Calculated properties

| crystal | space group | case | theory | isomer shift against CaSnO3 or SnO2 (Sn) [mm/s] | quadrupole splitting (Sn) [mm/s] | field gradient Vzz (Sn) [×10²¹ V/m²] | field gradient's asymmetry (Sn) |
|---|---|---|---|---|---|---|---|
| SnCu₅Pt₆ | Immm | recoil-free γ-ray resonance absorption by tin-119 | r²SCAN | 1.22 | 0.51 | -5.92 | 0.54 |
| SnAl₄Ga₃Sr₂ | P-4m2 | recoil-free γ-ray resonance absorption by tin-119 | r²SCAN | 2.06 | 1.02 | -12.3 | 0.00 |